Simulation summary

gadolinium sulfide (GdS) in Fm-3m / DFT-r2SCAN / elongation ratio of the Wulff shape 1 / flatness of the equilibrium crystal shape 1 / area fraction of the dominant facet family in the Wulff shape 100 % / surface energy weighted by Wulff facet area fractions 0.71 J/m² / formation energy ΔEf for a 5 nm crystallite -2.126 eV/atom / particle sphericity from the Wulff construction 0.81